When C$_{12}$H$_{8}$N$_{2}$O$_{6}$U (Cc) is calculated with r2SCAN+rVV10, the bulk modulus is 16 GPa.
When Zr$_{5}$NiGe$_{3}$ (P6$_{3}$/mcm) is calculated with DFT-r2SCAN, the bulk modulus is 133 GPa.